{"compound": "Cs₂ZrAs₂", "space_group": "Ibam, no. 72", "method": "r2SCAN+rVV10", "volume of the conventional unit cell (20 atoms) [Å³]": 791.2}
{"compound": "BaScP", "space_group": "P4/nmm, no. 129", "method": "PET-MAD-S 1.6 (machine-learned potential)", "volume of the conventional unit cell [Å³]": 189.8, "number of atoms in the cell": 6}
{"compound": "V3Cu", "space_group": "Pm-3m", "method": "DFT-PBEsol", "volume of the conventional unit cell (Z = 1) [Å³]": 50.91}
{"compound": "Cs₂SnP₂O₇", "space_group": "P4bm, no. 100", "method": "r2SCAN+rVV10", "volume of the conventional unit cell [Å³]": 438.7, "number of atoms in the cell": 24}